Calculated properties

r2SCANh predicts that olivine-type Mg2SiSe4 has a net moment per formula unit of 0.00 μB.

PBE predicts that HfCoNiSi2 in No. 119 has a net moment per formula unit of 0.48 μB.

BEEF-vdW predicts that Ta2VSnSe8 in No. 156 (remark: another spin order may be lower) has a net moment per formula unit of 1.13 μB.

r2SCAN+rVV10 predicts that NbSbSe4 in No. 36 has a net moment per formula unit of 0.00 μB.